Simulation summary

compound & space group & theory & transverse speed of sound in a polycrystal [km/s] & elastic Debye temperature [K] \\
\hline
Li$_2$SbSe$_2$Te$_2$Y & P2/m, no. 10 & DFT-PBEsol & 2.095 & 236.1 \\
CuGdGe & P6$_3$/mmc, no. 194 & DFT (r2SCAN) & 2.598 & 318.6 \\
Sr4CuAuAs2 & I4mm & SevenNet-l3i5 (machine-learned potential) & 1.567 & 171.6 \\
ordered Ga$_{0.2}$Al$_{0.8}$P & I$\bar{4}$m2, no. 119 & DFT-PBEsol & 4.168 & 505.3 \\